Calculated properties

With GGA-PBE, we obtain for Pd$_2$Ga [Pnma, #62] a total magnetic moment of 0.00 μB per formula unit. With HSE, we obtain for CoIn$_2$S$_4$ [I$\bar{4}$, #82] (remark: another spin order may be lower) a total spin moment of 3.00 μB per formula unit. With r²SCAN, we obtain for La2MgC4 [P4/mbm] a total spin moment per formula unit of 0.00 μB. Calculations on PrNi$_5$P$_2$ [Immm, #71] with r²SCAN (remark: 4f moments left out) yield a total magnetic moment of 0.00 μB/formula unit. With rVV10, we obtain for TaWSe$_4$ [P$\bar{3}$m1, #164] a net magnetic moment of 0.00 μB per formula unit. With r²SCAN, we obtain for MnNiRhAl [F$\bar{4}$3m, #216] a magnetic moment per formula unit of 5.0 μB. Calculations on HfRhPd$_2$ [P4/mmm, #123] with r²SCAN yield a total spin moment of 0.00 μB per formula unit. Calculations on ZrNi$_7$ [P$\bar{6}$m2, #187] with GGA-PBEsol (remark: another spin order may be lower) yield a magnetic moment per formula unit of 0.99 μB. With r2SCAN+rVV10, we obtain for indium nitride [F$\bar{4}$3m, #216] a magnetic moment of 0.00 μB/formula unit. Calculations on Ba5Sb3O [I4/mcm] with r2SCAN+rVV10 yield a net magnetic moment of 0.00 μB per formula unit. Calculations on WV$_3$Se$_8$ [Cm, #8] with HSEsol (remark: other calculations of this phase find no net moment) yield a total spin moment of 2.98 μB/formula unit. With r²SCAN, we obtain for Ta$_4$Sn$_2$GeC$_2$ [P$\bar{6}$m2, #187] a net moment of 0.00 μB/formula unit. Calculations on FeCuSbAsS$_6$ [R3, #146] with r²SCAN (remark: another spin order may be lower) yield a total spin moment of 0.97 μB/formula unit. With r²SCAN, we obtain for vanadium dihydride [I4/mmm, #139] a net moment of 0.00 μB/formula unit. Calculations on Pb4Zr3TeO13 [R3m] with r2SCAN+rVV10 yield a total magnetic moment of 0.00 μB per formula unit. Calculations on RuBe$_4$Cd$_3$Sn$_8$P$_{16}$ [P1, #1] with r2SCANh yield a magnetic moment of 0.00 μB/formula unit. Calculations on Ba15Be4O12Te7 [R-3m] with r²SCAN yield a net magnetic moment per f.u. of 0.00 Bohr magnetons. Calculations on PuCdBiSb [Pmmm, #47] with r2SCAN+rVV10 yield a net magnetic moment of 0.00 μB per formula unit. Calculations on ZrNb$_2$C$_3$ [P$\bar{3}$m1, #164] with revTPSS yield a magnetic moment of 0.00 μB per formula unit. With r²SCAN, we obtain for BiTh2O2 [I4/mmm] a total magnetic moment per formula unit of 1.0 μB. Calculations on BiIn$_2$O$_3$ClF$_2$ [Pbcm, #57] with r2SCAN+rVV10 yield a magnetic moment per formula unit of 0.00 μB. With rSCAN, we obtain for Li$_6$VBr$_2$Cl$_6$ [Fm$\bar{3}$m, #225] (remark: another spin order may be lower) a net magnetic moment of 3.0 μB per formula unit. Calculations on calcium scandate [Imma, #74] with r²SCAN yield a magnetic moment per formula unit of 0.00 μB. With PBE+U, we obtain for Gd$_2$IrGa$_3$ [P6$_3$/mmc, #194] (remark: another spin order may be lower) a total spin moment of 14.60 μB/formula unit.